First-principles data

| Formula | Symmetry | Case | Functional | Electronic DOS in a window of about ±0.4 eV centered on the Fermi energy [states/eV per atom] |
|---|---|---|---|---|
| In3Al2As5 | C2/m | neutral In vacancy (site 2 of 2), 30-atom cell | r2SCAN+rVV10 | 0.468 |